HSE06 gives AlCd2AgS4 (Pmn21) a computed VBM–CBM gap of 2.63 eV.
HSE06 gives IrRhLa2As2O2 (P-4m2) a computed VBM–CBM gap of 0.00 eV.
r2SCAN0 predicts that SrCaZr2N4 (P4mm) has a computed VBM–CBM gap of 3.47 eV.
HSE06 gives the (101) facet of GaNb (I41/amd) (10.7 Å film) a computed VBM–CBM gap of 0.00 eV.